Formula & Symmetry & Method & Lu spin moment [μB] & Co spin moment [μB] \\
\hline
LuCo₃ & R3̄m & HSE06+D3 & 0.34 & 2.05 \\